Simulation summary

- GaN (P63/mmc): GFN1-xTB (tight binding) unit cell volume (4 atoms) 45.20 Å³, volume per atom 11.30 Å³
- Nb$_{2}$MoW (Ama2, No. 40): vdW-DF3-opt2 cell volume V 270.9 Å³, number of formula units Z 4
- fcc Ca (Fm-3m): RPBE unit cell volume 169.5 Å³, number of atoms in the cell 4
- YGeO3 (P21/c): r2SCAN conventional cell volume 313.4 Å³, number of formula units Z 4
- PbCdSn$_{2}$S$_{4}$ (P2/m, No. 10): PET-OMAD-S (machine-learned potential) cell volume 185.2 Å³, number of atoms in the cell 8
- ZrCoSi$_{3}$ (Cmmm, No. 65): r2SCAN volume of the unit cell 297.0 Å³, number of atoms in the cell 20
- Au$_{3}$Sn$_{2}$ (Fdd2, No. 43): PBEsol unit cell volume (40 atoms) 824.7 Å³
- RaCrTeO6 (C2): r2SCAN unit cell volume (18 atoms) 275.6 Å³, volume per atom 15.31 Å³
- YPdAu$_{4}$ (Cmcm, No. 63): HSE06 unit cell volume 446.4 Å³, number of formula units Z 4
- WGe$_{2}$ (I4/mmm, No. 139): BEEF-vdW unit-cell volume (Z = 2) 92.88 Å³
- Ti$_{5}$Os$_{2}$O$_{2}$ (I4/mmm, No. 139): r2SCAN cell volume 227.7 Å³, number of atoms in the cell 18
- V6O5F19 (P1): r²SCAN+U+rVV10 unit cell volume (30 atoms) 356.4 Å³
- LiCuBr$_{2}$ (P$\bar{4}$m2, No. 115): SevenNet-l3i5+D3(BJ) (machine-learned potential) volume of the unit cell 86.34 Å³, number of atoms in the cell 4
- ordered Sn$_{0.5}$Si$_{0.5}$HfO$_{4}$ (C2/m, No. 12): PBEsol volume of the unit cell (24 atoms) 268.2 Å³
- VO$_{2}$ (I4$_{1}$/amd, No. 141): PBEsol volume of the unit cell (12 atoms) 127.4 Å³, volume per atom 10.62 Å³
- SnS$_{8}$ (I$\bar{4}$, No. 82): PBE unit cell volume (Z = 2) 646.7 Å³
- PbTiO$_{3}$ (Imma, No. 74): LDA+U unit-cell volume (20 atoms) 261.0 Å³
- ZrV$_{2}$H (C2, No. 5): r2SCAN conventional cell volume (Z = 4) 212.5 Å³, volume per atom 13.28 Å³
- PdPtTe10 (P-1): HSE06 (remark: doubtful: the cells may differ in a second way, such as a distortion that only some of them made, so their differences needn't come from the stated change) unit-cell volume (12 atoms) 353.5 Å³
- Ba$_{2}$CaRuSe$_{6}$ (I4/m, No. 87): r2SCAN unit cell volume (Z = 2) 552.7 Å³
- HgInGaTe$_{4}$ (I$\bar{4}$, No. 82): r2SCAN conventional cell volume (Z = 2) 488.1 Å³
- FeCH$_{3}$PO$_{3}$·H$_{2}$O (Pc, No. 7): r²SCAN+rVV10 unit cell volume (24 atoms) 231.4 Å³
- Cu$_{2}$GaFeS$_{4}$ (C2, No. 5): PBEsol (remark: doubtful: it relaxed to a cell whose proportions differ from the given one's by over 8%) volume of the unit cell (16 atoms) 289.3 Å³, volume per atom 18.08 Å³
- Li3Tc2Si4 (P-3m1): PBEsol cell volume (9 atoms) 120.1 Å³
- Sn5Ge2Si3 (Imm2): HSE06 unit cell volume 552.3 Å³, number of atoms in the cell 20, volume per atom 27.61 Å³
- Na4Sn3O8 (P4132): r2SCAN cell volume 779.4 Å³, number of atoms in the cell 60
- NiSi$_{2}$P$_{3}$ (Imm2, No. 44): LDA conventional cell volume 199.0 Å³, number of formula units Z 2, volume per atom 16.58 Å³
- LiRbK2OI2 (I4mm): LDA cell volume V (Z = 2) 423.6 Å³, volume per atom 30.26 Å³
- BaLaBS$_{4}$ (C2/m, No. 12): r2SCAN unit cell volume 689.1 Å³, number of atoms in the cell 28, volume per atom 24.61 Å³
- CuCNS (P6$_{3}$mc, No. 186): PBEsol volume of the unit cell (8 atoms) 133.2 Å³
- Au$_{6}$Sn$_{2}$BiSb$_{3}$ (Amm2, No. 38): PBEsol unit cell volume (Z = 2) 552.7 Å³, volume per atom 23.03 Å³
- CaCu$_{2}$Se$_{2}$ (P$\bar{3}$m1, No. 164): HSEsol unit cell volume (Z = 1) 95.78 Å³